Calculated properties

crystal, space group, functional, "near-Fermi-level density of states (DOS, window half-width ≈ 0.2 eV) [states/eV per atom]"
Sc2SnO, P63/mmc, OFR2, 0.460